With r²SCAN-L, we obtain for chalcopyrite CuBS2 a unit cell volume (16 atoms) of 226.3 Å³.